Crystal; Space group; System; Functional; Remark; Surface energy [J/m2]
rhombohedral Zn2Hg2MgTe5(11-20) surface; R3m, no. 160; slab thickness = 4.5 Å; HISS; doubtful: it includes the strain energy of another functional's geometry; 0.19
monoclinic Ba2SiSe4(011) surface; P2_1/m, no. 11; Ba-terminated, with 2 Se beneath; r2SCAN+rVV10; -; 0.41
trigonal TiP2O6F2(0001) surface; P-3, no. 147; F-terminated, with P beneath; r2SCAN+rVV10; -; 0.12
orthorhombic Ag3LiO4(021) surface; Cmmm, no. 65; -; r2SCAN; -; 0.71